At the derived from r2SCAN and from AFQMC on cohesion (with the RPA's size correction) level, CaO₃ in Aea2, orthorhombic shows a cohesive energy density from auxiliary-field quantum Monte Carlo of 0.336 eV/Å³.